Simulation summary

## tetragonal AgZn2GaSe4 (space group I-42m, no. 121)
r2SCAN + spin-orbit coupling results
Seebeck coefficient S of the undoped material at 900 K: -519 μV/K

## orthorhombic GeCl2 (space group Pnma, no. 62)
LDA results
V/N: 26.4 A^3/atom

## AgCu5 (space group P2/m)
PBEsol results
lowest zone-center optical phonon frequency (negative if imaginary): 73.77 cm-1

## monoclinic PdHfO4 (space group P21, no. 4)
r²SCAN results
calculated band gap: 0.48 eV

## monoclinic ordered CuInTe1.5S0.5 (space group C2, no. 5)
r2SCAN's bands fitted to HSE06's (with spin-orbit coupling) results
bandgap of the input band structure (HSE06 with SOC): 0.85 eV

## hexagonal Gd2Os3Al (space group P63/mmc, no. 194), (0001) facet
r²SCAN results
E_vac − EF: 2.98 eV

## orthorhombic Ba2GdInSe5 (space group Cmc21, no. 36)
r2SCAN+rVV10 results
main component Vzz of the EFG tensor at Gd: 3.42 ×10²¹ V/m²
gadolinium electric field gradient (EFG) asymmetry parameter: 0.76
abs(CQ) for Gd: 105 MHz
highest nuclear quadrupole resonance frequency of gadolinium: 57.4 MHz
main component Vzz of the EFG tensor at In: 9.84 ×10²¹ V/m²
indium electric field gradient (EFG) asymmetry parameter: 0.86

## MgAgAs-type ErPtSb
r²SCAN results
bulk modulus K: 113 GPa

## Rb2SnSi3O9 (space group P63/m)
r²SCAN results
phonon cutoff frequency: 1162 cm-1
mean vibrational frequency: 445 cm-1
Debye characteristic temperature from the first moment of the phonon spectrum: 853 K
maximum phonon gap width Δω_max: 177 cm-1
ZPE: 82.7 meV atom⁻¹
specific heat at constant volume at 298 K: 0.496 kJ/(kg K)

## NbF (space group P31)
r²SCAN results
calculated density: 5.97 g/cm^3
decomposition energy (negative if stable): 170 meV atom⁻¹
atomization energy per atom: 5.60 eV/atom
density of states at the Fermi energy: 0.27 per eV per atom

## ZrSe2, two-dimensional (2D) nanosheet
HSE06 results
calculated Eg^dir: 1.936 eV

## orthorhombic ThZr2Sn (space group Cmcm, no. 63)
r²SCAN results
heat of formation: -0.42 eV/atom